YMg$_2$As$_2$ in P$\bar{3}$m1 by BLYP -> volume of the conventional unit cell 117.8 Å³, number of formula units Z 1